## iodine(I) chloride in No. 63
AFQMC results
cohesive energy: 1.528 eV/atom

## Br$_3$ClI$_3$Nb$_3$S in No. 156
r2SCAN+rVV10 results
cohesive energy: 4.10 eV/atom
density: 5.31 g/cm³
formation energy with spin-orbit coupling: -1.048 eV/atom

## Ba5Sr2Ca2 in P-3m1
r2SCAN meta-GGA results
cohesive energy: 1.99 eV/atom
density: 3.05 g/cm³

## NaCl-type magnesium selenide
AFQMC results
cohesive energy: 3.588 eV/atom
experiment: MgSe (phase not stated): cohesive energy 662 kJ/mol (heats of formation)

## CeCsP$_2$S$_6$ in No. 14
r2SCAN+rVV10 results
cohesive energy: 4.25 eV/atom
density: 3.38 g/cm³

## disodium diselenide in No. 2
AFQMC results
cohesive energy: 2.805 eV/atom

## Ce$_2$InPd$_2$ in No. 127
r2SCAN meta-GGA results
cohesive energy: 4.51 eV/atom
density: 8.57 g/cm³

## Cl$_2$FRb in No. 123
AFQMC results
cohesive energy: 2.594 eV/atom

## CeYZn2As2O2 in P4mm
r2SCAN meta-GGA results
cohesive energy: 4.82 eV/atom
density: 6.31 g/cm³

## ordered Ba$_{0.25}$Sr$_{0.75}$ in No. 166
r2SCAN meta-GGA results
cohesive energy: 1.85 eV/atom
density: 2.88 g/cm³

## Sr8PdCu2 in C2/m
r2SCAN+rVV10 results
cohesive energy: 2.63 eV/atom
density: 3.30 g/cm³

## Ca$_2$Sr$_{13}$ in No. 2
r2SCAN meta-GGA results
cohesive energy: 1.82 eV/atom
density: 2.47 g/cm³